Calculated properties

Crystal	Space group	Functional	Magnetic moment [μB per formula unit]
TaS	P-6m2	r2SCAN	0.00